HSE06 gives the aluminum-hydrogen pair (Al(Zr)–Hᵢ) in monoclinic ZrO₂ (remark: the host may rearrange around Al_Zr–H_i(+2)) a (+2/+1) double donor level above the valence band of 0.24 eV and a (+2/+1) double donor level below the conduction band of 4.97 eV. HSE06 predicts that a ruthenium atom occupying a silicon lattice site (Ru(Si)) in 3C-SiC (#216) has a (+2/+1) double donor level above the valence band of 0.03 eV, a (+2/+1) double donor level below the conduction band of 2.20 eV, a (+1/0) donor level above the valence band of 0.80 eV and a (+1/0) donor level below the conduction band of 1.43 eV. r2SCAN+rVV10 with HSE06 band edges gives a selenium atom occupying an arsenic lattice site (Se(As)) in As₂SO₆ (#18) a (+1/0) donor level above the valence band of 2.54 eV, a (+1/0) donor level below the conduction band of 3.26 eV, a (0/-1) acceptor level above the valence band of 2.64 eV, a (0/-1) acceptor level below the conduction band of 3.16 eV, a (-1/-3) transition level above the valence band of 3.62 eV and a (-1/-3) transition level below the conduction band of 2.17 eV. DD-RSH-CAM predicts that an antimony vacancy defect (Vac(Sb)) in α-Mg₃Sb₂ (remark: further charges may be stable) has a (+1/0) donor level above the valence band of 0.62 eV and a (+1/0) donor level below the conduction band of 0.00 eV. r2SCAN with HSE06 band edges predicts that a phosphorus atom occupying an yttrium lattice site (P(Y)) in cubic Y₂O₃ (#206) (Wyckoff position 24d at (0.28, 0, 0.25)) (remark: further charges may be stable) has a (+2/0) transition level above the valence band of 3.71 eV and a (+2/0) transition level below the conduction band of 1.94 eV. r2SCAN with HSE06 band edges gives a cobalt atom occupying an aluminum lattice site (Co(Al)) in Sr₃Al₂P₄ (#15) a (+1/0) donor level above the valence band of 0.25 eV, a (+1/0) donor level below the conduction band of 1.73 eV, a (0/-1) acceptor level above the valence band of 0.56 eV, a (0/-1) acceptor level below the conduction band of 1.42 eV, a (-1/-2) double acceptor level above the valence band of 1.70 eV and a (-1/-2) double acceptor level below the conduction band of 0.28 eV. r2SCAN+rVV10 with HSE06 band edges gives a lithium atom occupying a mercury lattice site (Li(Hg)) in MgHg₃S₄ (#215) a (+1/-1) transition level above the valence band of 0.29 eV and a (+1/-1) transition level below the conduction band of 1.07 eV. r2SCAN with HSE06 band edges gives interstitial phosphorus (Pᵢ) in InAlP₂ (#115) a (+1/0) donor level above the valence band of 1.04 eV, a (+1/0) donor level below the conduction band of 1.23 eV, a (0/-1) acceptor level above the valence band of 1.36 eV and a (0/-1) acceptor level below the conduction band of 0.91 eV. HSE06 gives Bi vacancy in Bi3(TeO6)(BO3) (P63) (remark: further charges may be stable) a (+1/0) donor level above the valence band of 0.85 eV, a (+1/0) donor level below the conduction band of 3.18 eV, a (0/-3) transition level above the valence band of 0.99 eV and a (0/-3) transition level below the conduction band of 3.04 eV. HSE06 predicts that a magnesium vacancy defect (Vac(Mg)) in Mg₂GaSbN₄ (#31) (remark: further charges may be stable) has a (+2/-1) transition level above the valence band of 1.44 eV, a (+2/-1) transition level below the conduction band of 1.20 eV, a (-1/-2) double acceptor level above the valence band of 1.79 eV and a (-1/-2) double acceptor level below the conduction band of 0.85 eV. r2SCAN with HSE06 band edges gives a lanthanum atom occupying an aluminum lattice site (La(Al)) in YAG (Y₃Al₅O₁₂) (#230) (16a (0, 0, 0)) (remark: further charges may be stable) a (+1/0) donor level above the valence band of 0.96 eV and a (+1/0) donor level below the conduction band of 5.30 eV. DD-RSH-CAM gives an oxygen vacancy defect (Vac(O)) in Sr₄Hf₃SnO₁₂ (#2) (crystallographic site 2i, (x, y, z) = (0.43, 0.51, 0.75)) (remark: further charges may be stable) a (+2/+1) double donor level above the valence band of 3.89 eV, a (+2/+1) double donor level below the conduction band of 3.38 eV, a (+1/0) donor level above the valence band of 3.94 eV and a (+1/0) donor level below the conduction band of 3.33 eV. r2SCAN predicts that Ca on Ga's site next to interstitial F in wurtzite GaN (P63mc) (remark: Ca_Ga–F_i(0) can rearrange into a lower defect; Ca_Ga–F_i can rearrange into a lower defect) has a (0/-1) acceptor level above the valence band of 0.38 eV. DD-RSH-CAM gives a chlorine vacancy defect (Vac(Cl)) in C₁₁H₁₆Cl₃N₅Pd (#2) (crystallographic site 2i, (x, y, z) = (0.33, 0.46, 0.28)) a (+1/0) donor level above the valence band of 1.96 eV, a (+1/0) donor level below the conduction band of 3.85 eV, a (0/-1) acceptor level above the valence band of 4.04 eV and a (0/-1) acceptor level below the conduction band of 1.78 eV. r2SCAN with HSE06 band edges gives an indium atom occupying a cadmium lattice site (In(Cd)) in brannerite-type CdV₂O₆ (#12) (remark: further charges may be stable) a (+1/0) donor level above the valence band of 2.92 eV and a (+1/0) donor level below the conduction band of 0.77 eV. HSE06 predicts that a carbon atom occupying an oxygen lattice site (C(O)) in Mg₃TeO₆ (#148) (on the 18f position with (x, y, z) = (0.03, 0.2, 0.4)) (remark: further charges may be stable) has a (0/-1) acceptor level above the valence band of 3.89 eV, a (0/-1) acceptor level below the conduction band of 1.21 eV, a (-1/-2) double acceptor level above the valence band of 5.06 eV and a (-1/-2) double acceptor level below the conduction band of 0.04 eV. DD-RSH-CAM predicts that N on O's site in CaTiTeO6 (P312) has a (+1/0) donor level above the valence band of 2.62 eV, a (+1/0) donor level below the conduction band of 3.39 eV, a (0/-1) acceptor level above the valence band of 3.86 eV and a (0/-1) acceptor level below the conduction band of 2.14 eV. r2SCAN with HSE06 band edges gives a tin vacancy defect (Vac(Sn)) in ZnSnAsP (#24) a (+2/0) transition level above the valence band of 0.05 eV and a (+2/0) transition level below the conduction band of 1.09 eV. HSE06 predicts that F on O's site in K2Si2O5 (Cc) (site 4a at 0.4 0.08 0.22) has a (+1/-1) transition level above the valence band of 4.91 eV and a (+1/-1) transition level below the conduction band of 1.26 eV. r2SCAN with HSE06 band edges gives a carbon atom occupying an oxygen lattice site (C(O)) in BaNb₂O₆ (#55) (4h site at (0.2, 0.54, 0.5)) (remark: further charges may be stable) a (+4/+2) transition level above the valence band of 2.51 eV, a (+4/+2) transition level below the conduction band of 1.57 eV, a (+2/-2) transition level above the valence band of 2.90 eV and a (+2/-2) transition level below the conduction band of 1.18 eV. HSE06 gives a zirconium atom occupying an yttrium lattice site (Zr(Y)) in YCuW₂O₈ (#2) (remark: further charges may be stable) a (+1/0) donor level above the valence band of 1.67 eV and a (+1/0) donor level below the conduction band of 0.69 eV. HSE06 predicts that an oxygen vacancy defect (Vac(O)) in Bi₂ScGaO₆ (#14) (Wyckoff 4e, x = 0.15, y = 0.19, z = 0.45) (remark: further charges may be stable) has a (+2/-2) transition level above the valence band of 2.61 eV and a (+2/-2) transition level below the conduction band of 1.32 eV. HSE06 predicts that a niobium antisite on the tin site (Nb(Sn)) in SnNb₂O₆ (#15) (remark: further charges may be stable) has a (+3/+2) triple donor level above the valence band of 1.09 eV, a (+3/+2) triple donor level below the conduction band of 1.41 eV, a (+2/+1) double donor level above the valence band of 1.72 eV and a (+2/+1) double donor level below the conduction band of 0.78 eV. HSE06 predicts that Mg on Hf's site next to Ta on Hf's site in HfO2 (Pca21) (remark: some electrons of Mg_Hf–Ta_Hf(-5) may be the host's own; Mg_Hf–Ta_Hf(-5) may not be converged; some electrons of Mg_Hf–Ta_Hf(-6) may be the host's own; Mg_Hf–Ta_Hf(-6) may not be converged) has a (-5/-6) transition level above the valence band of 5.92 eV and a (-5/-6) transition level below the conduction band of 0.16 eV. r2SCAN predicts that the carbon-carbon pair (C(Al)–C(O)) in α-Al₂O₃ (remark: C_Al–C_O(+5) may not be converged; the host may rearrange around C_Al–C_O(+4); the host may rearrange around C_Al–C_O(+5); a level of C_Al–C_O may be missing) has a (+5/+4) transition level above the valence band of 0.28 eV. HSE06 gives a mercury vacancy defect (Vac(Hg)) in HgCd₂SeS₂ (#36) a (+2/0) transition level above the valence band of 0.70 eV, a (+2/0) transition level below the conduction band of 0.70 eV, a (0/-2) transition level above the valence band of 0.74 eV and a (0/-2) transition level below the conduction band of 0.65 eV. HSE06 gives the sulfur-potassium pair (S(O)–Kᵢ) in α-quartz SiO₂ (#154) (remark: S_O–K_i(+2) is lower with its parts further apart; S_O–K_i(+1) is lower with its parts further apart) a (+2/+1) double donor level above the valence band of 0.54 eV and a (+2/+1) double donor level below the conduction band of 7.24 eV. DD-RSH-CAM predicts that hydrogen in an interstitial position (Hᵢ) in YScO₃ (#73) has a (+1/-1) transition level above the valence band of 4.72 eV and a (+1/-1) transition level below the conduction band of 2.22 eV. r2SCAN with HSE06 band edges gives a calcium antisite on the cobalt site (Ca(Co)) in calcium-ferrite-type CaCo₂O₄ (Wyckoff 4c, x = 0.06, y = 0.25, z = 0.39) (remark: further charges may be stable) a (0/-1) acceptor level above the valence band of 0.41 eV and a (0/-1) acceptor level below the conduction band of 3.15 eV. HSE06 predicts that a carbon atom occupying a nitrogen lattice site (C(N)) in Ba₂Si₅N₈ (#31) (2a (0, 0.58, 0.1)) (remark: further charges may be stable) has a (0/-1) acceptor level above the valence band of 1.28 eV and a (0/-1) acceptor level below the conduction band of 2.85 eV. HSE06 gives Zn on Ga's site in AgZnGaS3 (Cm) a (0/-1) acceptor level above the valence band of 0.25 eV and a (0/-1) acceptor level below the conduction band of 1.68 eV. HSE06 predicts that a hafnium vacancy defect (Vac(Hf)) in hafnon (HfSiO₄) has a (0/-2) transition level above the valence band of 1.76 eV and a (0/-2) transition level below the conduction band of 5.48 eV.